Simulation summary

Hf2CuSi2 (C2/m)
functional: r2SCAN meta-GGA
volume of the unit cell: 315.6 Å³
number of atoms in the cell: 20

nickel aluminate (Imma)
functional: r²SCAN+U
volume of the unit cell: 264.6 Å³
number of formula units Z: 4

Ti2Be17 (P63/mmc)
functional: r2SCAN meta-GGA
volume of the unit cell (38 atoms): 333.3 Å³

ZnNi2Si2 (I4/mmm)
functional: PET-OMat-S (machine-learned potential)
volume of the unit cell: 137.1 Å³
number of atoms in the cell: 10
volume per atom: 13.71 Å³

NiAs-type magnesium selenide (P63/mmc)
functional: GGA-PBEsol
volume of the unit cell: 81.24 Å³
number of atoms in the cell: 4

Sb2Se2Te (Cm)
functional: r²SCAN+D4
volume of the unit cell (10 atoms): 291.0 Å³

ScFeS3 (Pm-3m)
functional: SevenNet-0 (machine-learned potential)
volume of the unit cell (Z = 1): 81.64 Å³

Cu3AsSe2S2 (Pmn21)
functional: r2SCAN meta-GGA
volume of the unit cell: 314.9 Å³
number of atoms in the cell: 16
volume per atom: 19.68 Å³

Au2Pb5 (R-3m)
functional: HSE06 hybrid DFT
volume of the unit cell (hexagonal axes): 612.3 Å³
number of formula units Z: 3
volume per atom: 29.16 Å³

Nb2AsP (Cm)
functional: GGA-PBE
volume of the unit cell: 269.3 Å³
number of formula units Z: 4

Mn2Au2Te (P4/nmm)
functional: r²SCAN+rVV10
volume of the unit cell (10 atoms): 216.3 Å³

AuInSe2 (P3m1)
functional: SevenNet-0 (machine-learned potential)
volume of the unit cell: 117.8 Å³
number of formula units Z: 1

diamond cubic Si (Fd-3m)
functional: spline MEAM (force field)
volume of the unit cell (8 atoms): 160.2 Å³

Cd2Mg3HgZn2S8 (C2)
functional: r2SCAN meta-GGA
volume of the unit cell (32 atoms): 730.8 Å³

15R-zinc sulphide
functional: rVV10
volume of the unit cell (hexagonal axes): 610.1 Å³
number of atoms in the cell: 30

R-niobium(V) oxide
functional: GGA-PBEsol
volume of the unit cell (Z = 2): 193.5 Å³